Simulation summary

With PET-OMAD-S (machine-learned potential), we obtain for tetragonal MgAg2SnSe4 (I-42m) a cell volume per atom of 27 Å3/atom.
With r2SCAN, we obtain for LaInOSe2 (P4/nmm) a crystallographic density D_x of 6.16 g cm⁻³.
With r2SCAN, we obtain for monoclinic NiP2 (C2/c) an electric field gradient (EFG) V_zz at nickel nuclei of -3.78 ×10²¹ V/m², an asymmetry parameter η of the Ni EFG tensor of 0.29, an abs(C_Q) for Ni of 14.8 MHz, a frequency of the uppermost Ni NQR line of 7.51 MHz, an electric field gradient (EFG) V_zz at phosphorus nuclei of -6.92 ×10²¹ V/m² and an asymmetry parameter η of the P EFG tensor of 0.54.
Calculations on cubic Ca3Ru4Ge4 (I-43m) with r2SCAN yield an E_f of -0.6 eV per atom.
Calculations on Ag2CdSiS4 (I-42m) with r2SCAN yield an elastic constant C11 of 79.8 GPa, an elastic constant C12 of 57.8 GPa, an elastic constant C13 of 54.9 GPa, an elastic constant C33 of 80.2 GPa, an elastic constant C44 of 19.6 GPa and an elastic constant C66 of 25.3 GPa.
Calculations on orthorhombic Mn2Fe2Pd3 (Imm2) ([100], [010] shear strain component = +6.75%) with r2SCAN (remark: doubtful: it relaxed to a cell whose proportions differ from the given one's by over 8%) yield a theoretical energy band gap of 0.0 eV.
With HSE06, we obtain for CuScSnS4 (Imma) a theoretical energy band gap of 0.8 eV.
With r2SCAN, we obtain for AcScMoO6 (P312) an electric field gradient (EFG) V_zz at molybdenum nuclei of -0.74 ×10²¹ V/m², an asymmetry parameter η of the Mo EFG tensor of 0.00, an abs(C_Q) for Mo of 0.392 MHz, a frequency of the uppermost Mo NQR line of 0.118 MHz, an electric field gradient (EFG) V_zz at oxygen nuclei of -1.59 ×10²¹ V/m² and an asymmetry parameter η of the O EFG tensor of 0.93.